DFT results

| Crystal | Space group | Functional | Result |
|---|---|---|---|
| GaTiV3Se8 | R3m | r2SCAN shifted to the HSE06 gap | calculated onset above band gap 0.25 eV; onset of direct absorption at 10 per μm 1.37 eV; direct absorption at 589 nm 24 per μm; efficiency of an ideal solar cell 0.5 μm thick by direct absorption 24.9 % |
| CaAg2InCl8 | P2/m | r2SCAN+rVV10 shifted to the HSE06 gap | calculated onset above band gap 0.04 eV; onset of direct absorption at 10 per μm 0.73 eV; direct absorption at 589 nm 9.1 per μm; efficiency of an ideal solar cell 0.5 μm thick by direct absorption 19.2 % |
| FrGeH3 | Pmn2_1 | r2SCAN+rVV10 shifted to the HSE06 gap | calculated onset above band gap 0.09 eV; onset of direct absorption at 10 per μm 3.57 eV; direct absorption at 589 nm 0.00 per μm; efficiency of an ideal solar cell 0.5 μm thick by direct absorption 8.4 % |
| Hg2TcCl8 | C2/m | r2SCAN+rVV10 shifted to the HSE06 gap | calculated onset above band gap 0.03 eV; onset of direct absorption at 10 per μm 3.13 eV; direct absorption at 589 nm 0.00 per μm; efficiency of an ideal solar cell 0.5 μm thick by direct absorption 9.2 % |
| La2SiCl2 | P-3m1 | r2SCAN+rVV10 shifted to the HSE06 gap | calculated onset above band gap 0.21 eV; onset of direct absorption at 10 per μm 1.10 eV; direct absorption at 589 nm 36 per μm; efficiency of an ideal solar cell 0.5 μm thick by direct absorption 19.8 % |
| NaBi2FeO6 | R3 | r2SCAN+U shifted to the HSE06 gap | calculated onset above band gap 0.17 eV; onset of direct absorption at 10 per μm 2.40 eV; direct absorption at 589 nm 4.5 per μm; efficiency of an ideal solar cell 0.5 μm thick by direct absorption 24.2 % |
| NaCuMnSe2 | P3m1 | r2SCAN shifted to the HSE06 gap | calculated onset above band gap 0.04 eV; onset of direct absorption at 10 per μm 2.93 eV; direct absorption at 589 nm 2.9 per μm; efficiency of an ideal solar cell 0.5 μm thick by direct absorption 25.3 % |
| CrGeTe3 | R-3 | r2SCAN+rVV10 shifted to the HSE06 gap | calculated onset above band gap 0.51 eV; onset of direct absorption at 10 per μm 1.52 eV; direct absorption at 589 nm 21 per μm; efficiency of an ideal solar cell 0.5 μm thick by direct absorption 17.2 % |
| Na2AlRh2O6 | C2/m | r2SCAN shifted to the HSE06 gap | calculated onset above band gap 0.01 eV; onset of direct absorption at 10 per μm 2.03 eV; direct absorption at 589 nm 12 per μm; efficiency of an ideal solar cell 0.5 μm thick by direct absorption 21.6 % |
| AgCrZrS4 | P2/m | r2SCAN shifted to the HSE06 gap | calculated onset above band gap 0.06 eV; onset of direct absorption at 10 per μm 2.10 eV; direct absorption at 589 nm 10 per μm; efficiency of an ideal solar cell 0.5 μm thick by direct absorption 31.2 % |
| 2H-MoS2 | - | r2SCAN+rVV10 shifted to the HSE06 gap | calculated onset above band gap 0.68 eV; onset of direct absorption at 10 per μm 2.15 eV; direct absorption at 589 nm 0.00 per μm; efficiency of an ideal solar cell 0.5 μm thick by direct absorption 12.3 % |
| Pb2PtO6 | Pnnm | r2SCAN shifted to the HSE06 gap | calculated onset above band gap 0.21 eV; onset of direct absorption at 10 per μm 2.46 eV; direct absorption at 589 nm 5.4 per μm; efficiency of an ideal solar cell 0.5 μm thick by direct absorption 24.5 % |
| YTiIrO6 | C2/c | r2SCAN shifted to the HSE06 gap | calculated onset above band gap 0.12 eV; onset of direct absorption at 10 per μm 1.72 eV; efficiency of an ideal solar cell 0.5 μm thick by direct absorption 25.3 % |
| BaVS3 | Cmc2_1 | r2SCAN shifted to the HSE06 gap | calculated onset above band gap 0.01 eV; onset of direct absorption at 10 per μm 2.21 eV; direct absorption at 589 nm 2.5 per μm; efficiency of an ideal solar cell 0.5 μm thick by direct absorption 22.8 % |
| C22H24N2O8 | P-1 | r2SCAN+rVV10 shifted to the HSE06 gap | calculated onset above band gap 0.00 eV; onset of direct absorption at 10 per μm 2.75 eV; direct absorption at 589 nm 0.00 per μm; efficiency of an ideal solar cell 0.5 μm thick by direct absorption 7.7 % |
| RbH3Te | Pnnm | r2SCAN shifted to the HSE06 gap | calculated onset above band gap 0.27 eV; onset of direct absorption at 10 per μm 3.47 eV; direct absorption at 589 nm 1.6 per μm; efficiency of an ideal solar cell 0.5 μm thick by direct absorption 16.7 % |
| Ag2TcI6 | R-3 | r2SCAN+rVV10 shifted to the HSE06 gap | calculated onset above band gap 0.09 eV; onset of direct absorption at 10 per μm 1.53 eV; direct absorption at 589 nm 18 per μm; efficiency of an ideal solar cell 0.5 μm thick by direct absorption 30.6 % |
| AgSn4(PO4)6 | P-1 | r2SCAN shifted to the HSE06 gap | calculated onset above band gap 0.13 eV; onset of direct absorption at 10 per μm 1.40 eV; direct absorption at 589 nm 6.3 per μm; efficiency of an ideal solar cell 0.5 μm thick by direct absorption 28.0 % |
| SiS | Cmc2_1 | r2SCAN+rVV10 shifted to the HSE06 gap | calculated onset above band gap 0.14 eV; onset of direct absorption at 10 per μm 4.23 eV; efficiency of an ideal solar cell 0.5 μm thick by direct absorption 24.5 % |
| CsAgFeCl6 | C2 | r2SCAN+U+rVV10 shifted to the HSE06 gap | calculated onset above band gap 0.06 eV; onset of direct absorption at 10 per μm 2.42 eV; direct absorption at 589 nm 1.6 per μm; efficiency of an ideal solar cell 0.5 μm thick by direct absorption 17.8 % |
| Cs2SnF4 | Cmcm | r2SCAN shifted to the HSE06 gap | calculated onset above band gap 0.03 eV; onset of direct absorption at 10 per μm 2.76 eV; direct absorption at 589 nm 0.00 per μm; efficiency of an ideal solar cell 0.5 μm thick by direct absorption 8.0 % |
| Rb2Pt3Se4 | Fmmm | r2SCAN+rVV10 shifted to the HSE06 gap | calculated onset above band gap 0.20 eV; onset of direct absorption at 10 per μm 2.58 eV; direct absorption at 589 nm 2.4 per μm; efficiency of an ideal solar cell 0.5 μm thick by direct absorption 18.7 % |
| SnAt2 | P63mc | r2SCAN+rVV10 shifted to the HSE06 gap | calculated onset above band gap 0.39 eV; onset of direct absorption at 10 per μm 2.49 eV; direct absorption at 589 nm 1.6 per μm; efficiency of an ideal solar cell 0.5 μm thick by direct absorption 22.5 % |
| Na2HfTe3 | C2/m | r2SCAN shifted to the HSE06 gap + spin-orbit coupling | calculated onset above band gap 0.40 eV; onset of direct absorption at 10 per μm 1.89 eV; direct absorption at 589 nm 23 per μm; efficiency of an ideal solar cell 0.5 μm thick by direct absorption 21.0 % |
| BaYAuTe2Se | Cmcm | r2SCAN+rVV10 shifted to the HSE06 gap | calculated onset above band gap 0.65 eV; onset of direct absorption at 10 per μm 2.65 eV; direct absorption at 589 nm 2.1 per μm; efficiency of an ideal solar cell 0.5 μm thick by direct absorption 15.6 % |
| CrGeON | Pmc21 | r2SCAN shifted to the HSE06 gap | calculated onset above band gap 0.38 eV; onset of direct absorption at 10 per μm 1.73 eV; direct absorption at 589 nm 34 per μm; efficiency of an ideal solar cell 0.5 μm thick by direct absorption 20.7 % |
| C13H10O4S2 | P2_1/m | r2SCAN+rVV10 shifted to the HSE06 gap | calculated onset above band gap 0.00 eV; onset of direct absorption at 10 per μm 3.15 eV; direct absorption at 589 nm 0.00 per μm; efficiency of an ideal solar cell 0.5 μm thick by direct absorption 3.9 % |
| LiP2 | P21/c | r2SCAN shifted to the HSE06 gap | calculated onset above band gap 0.52 eV; onset of direct absorption at 10 per μm 2.96 eV; direct absorption at 589 nm 0.00 per μm; efficiency of an ideal solar cell 0.5 μm thick by direct absorption 11.2 % |
| Cs3KOs2O8 | P-3m1 | r2SCAN shifted to the HSE06 gap | calculated onset above band gap 0.06 eV; onset of direct absorption at 10 per μm 3.38 eV; direct absorption at 589 nm 0.00 per μm; efficiency of an ideal solar cell 0.5 μm thick by direct absorption 8.2 % |
| Ba3Co2O8 | R-3m | r2SCAN+U shifted to the HSE06 gap | calculated onset above band gap 0.08 eV; onset of direct absorption at 10 per μm 2.84 eV; direct absorption at 589 nm 0.00 per μm; efficiency of an ideal solar cell 0.5 μm thick by direct absorption 7.7 % |
| C13H10F3N3O2 | P-1 | r2SCAN+rVV10 shifted to the HSE06 gap | calculated onset above band gap 0.04 eV; onset of direct absorption at 10 per μm 3.30 eV; direct absorption at 589 nm 0.00 per μm; efficiency of an ideal solar cell 0.5 μm thick by direct absorption 2.3 % |
| InPu2Br6 | P-31m | r2SCAN+rVV10 shifted to the HSE06 gap | calculated onset above band gap 0.00 eV; onset of direct absorption at 10 per μm 0.64 eV; direct absorption at 589 nm 0.59 per μm; efficiency of an ideal solar cell 0.5 μm thick by direct absorption 8.1 % |